Calculated properties

Calculations on tetragonal ZnSn₃O₄ (P4mm) with PBE+D3(BJ)+U yield a conventional cell volume (Z = 1) of 136.3 Å³.
With MACE-MPA-0 (machine-learned potential), we obtain for tetragonal ZrIn (P4/nmm) a volume of the unit cell of 92.71 Å³ and a number of atoms in the cell of 4.
With r²SCAN, we obtain for monoclinic TiNb₄C₄ (C2) a unit cell volume (Z = 4) of 439.6 Å³.
Calculations on trigonal HgB₂C₈As₈ (P3̄m1) with HSE06+D3(BJ) yield a volume of the conventional unit cell (19 atoms) of 483.4 Å³.
Calculations on tetragonal BaLaO (P4/nmm) with GGA-PBEsol yield a unit cell volume (6 atoms) of 219.7 Å³ and a volume per atom of 36.62 Å³.
Calculations on PbGeSn2Se3Te (Amm2) with rVV10 yield a conventional cell volume of 466.8 Å³ and a number of formula units Z of 2.
With GGA-PBE, we obtain for Pt4Si3Ge (Pm) a conventional cell volume of 126.3 Å³ and a number of formula units Z of 1.
With BEEF-vdW, we obtain for orthorhombic Ag₂In₃Bi (Fmm2) a unit cell volume (Z = 4) of 619.7 Å³.
Calculations on orthorhombic Cr₃BC (Cmcm) with r²SCAN yield a conventional cell volume (Z = 4) of 186.0 Å³ and a volume per atom of 9.300 Å³.
Calculations on cubic ReSTe (F4̄3m) with GGA-PBEsol yield a unit cell volume (48 atoms) of 1017 Å³.
Calculations on 9R lithium metal with r²SCAN yield a unit cell volume (hexagonal axes) of 183.2 Å³, a number of atoms in the cell of 9 and a volume per atom of 20.36 Å³.
With HSE, we obtain for chalcopyrite beryllium silicon nitride (I4̄2d) a unit cell volume of 132.3 Å³ and a number of formula units Z of 4.
Calculations on orthorhombic Mg₂Pd₃Ag₃ (Pmmm) with r²SCAN yield a cell volume of 128.8 Å³ and a number of formula units Z of 1.
Calculations on tetragonal Mg₃TiRh₄ (P4/mmm) with r²SCAN yield a volume of the unit cell of 116.7 Å³ and a number of formula units Z of 1.
With r2SCAN+rVV10, we obtain for orthorhombic W₂Au₃P₅ (Pmn2₁) a unit cell volume of 324.6 Å³, a number of atoms in the cell of 20 and a volume per atom of 16.23 Å³.
With GFN1-xTB (tight binding), we obtain for rhombohedral GaAl₃P₃Bi (R3m) a conventional cell volume (hexagonal axes, Z = 3) of 598.3 Å³.